First-principles data

Ca2VO4 (I4/mmm) by HSE -> formation enthalpy -2.9 eV/atom
Li3Cr2TiSe6 (C2/m) by r²SCAN -> magnetization 0.36 T
Ho7PtI12 (R-3) by r²SCAN+rVV10 (remark: has imaginary modes; may be too low, without LO-TO splitting) -> maximum phonon frequency 181 cm-1
MnAu5Bi (P4/mmm) by r²SCAN -> density of states at the Fermi energy including spin-orbit interaction 0.32 per eV per atom
(001)-oriented K2PO3F surface (Pnma), outermost layer O (out of OF), subsurface F (out of OF), K, P, 2 O, K, K, 2 O, P, K, OF, OF and K by r²SCAN -> occupied surface-state energy relative to the VBM 0.61 eV, bulk CBM minus lowest unoccupied surface-state energy 0.23 eV, mean in-plane tensile surface stress -0.4 N/m
dolomite-type MgSn(BO3)2, nitrogen on the oxygen site by DD-RSH-CAM (remark: further charges may be stable) -> (0/1-) charge transition level above the VBM 4.82 eV, (0/1-) charge transition level below the CBM 3.03 eV
CsCaMnBr5 (C2/c) by r²SCAN+U+rVV10 shifted to the HSE06 gap -> n(589 nm) at 4° from the a axis 1.74, nb(589 nm) 1.75, principal refractive index at 589 nm (axis nearly normal to the ab plane) 1.76
Ta2WTi3 (Amm2), on the lattice of Ta2WMo3 by r²SCAN -> room-temperature resistivity 50 μΩ-cm
Y2SiO4Se (Pbcm) by r²SCAN -> average net Bader charge per Y atom 2.22 e, average net Bader charge per Si atom 3.30 e, average net Bader charge per O atom -1.61 e, average net Bader charge per Se atom -1.30 e
YPdAs (Pnma), holes by r²SCAN + spin-orbit coupling (remark: The undoped crystal's own electrons and holes change the coefficient by 10 μV/K or more up to 10¹⁹ per cm³ at 300 K, up to 10²⁰ at 600 K and up to 10²⁰ at 900 K, and the second set's often at heavier doping and lower temperature too. Those values, of which some even have their sign reversed, hang on the gap, and on giving electrons and holes the same relaxation time. r2SCAN can close a real gap. HSE06 gives these bands a gap of 0.02 eV) -> Seebeck coefficient at 900 K and a carrier concentration of 1e+18 cm⁻³ -19 μV K⁻¹, Seebeck coefficient at 900 K and a carrier concentration of 1e+19 cm⁻³ -13 μV K⁻¹, Seebeck coefficient at 900 K and a carrier concentration of 1e+20 cm⁻³ 36 μV K⁻¹, Seebeck coefficient at 900 K and a carrier concentration of 1e+21 cm⁻³ 49 μV K⁻¹
Zr2CoSi2 (C2/m), neutral zirconium vacancy defect, under Zr-rich conditions, 4i site with fractional coordinates 0.0, 0, 0.17 by r²SCAN -> E_form 4.1 eV
Na6ZnSn2 (C2/m) by HSE -> calculated energy band gap 0.2 eV
Sr2TaN3 (Cmc2_1), carbon on the nitrogen site, Wyckoff position 4a (0, 0.39, 0.13) by HSE -> (0/1-) charge transition level above the VBM 1.41 eV, (0/1-) charge transition level below the CBM 1.87 eV
Sr2VPtO6 (Fm-3m) by GGA-PBEsol -> V/N 12 Å³/atom
TaZnAl (Imma) by r²SCAN -> 11 component of the elastic stiffness tensor in Voigt notation 353 GPa, 12 component of the elastic stiffness tensor in Voigt notation 89.1 GPa, 13 component of the elastic stiffness tensor in Voigt notation 86.7 GPa, 22 component of the elastic stiffness tensor in Voigt notation 332 GPa, 23 component of the elastic stiffness tensor in Voigt notation 66.5 GPa, 33 component of the elastic stiffness tensor in Voigt notation 350 GPa
HfMnRhGe (F-43m) by r²SCAN -> hole effective mass (harmonic mean over directions) 0.252 mₑ, modulus of rigidity (Hill average) 95.36 GPa, E_VRH 247.9 GPa, C11 342.5 GPa, C12 138.7 GPa